- orthorhombic NiZrGe in Pnma: r2SCAN + spin-orbit coupling (remark: The undoped crystal's own electrons and holes change the coefficient by 10 μV/K or more up to 10²¹ per cm³ at 300 K, up to 10²¹ at 600 K and up to 10²¹ at 900 K, and the second set's often at heavier doping and lower temperature too. Those values, of which some even have their sign reversed, hang on the overlap, and on giving electrons and holes the same relaxation time. HSE06 gives these bands no gap) 300 K conductivity-to-relaxation-time ratio (undoped) 28 ×10¹⁸ per Ω m s, 600 K conductivity-to-relaxation-time ratio (undoped) 34 ×10¹⁸ per Ω m s, 900 K conductivity-to-relaxation-time ratio (undoped) 42 ×10¹⁸ per Ω m s
- monoclinic Ag3RhP2O8 in C2/m: r2SCAN + spin-orbit coupling 900 K conductivity-to-relaxation-time ratio (undoped) 0.00053 ×10¹⁸ per Ω m s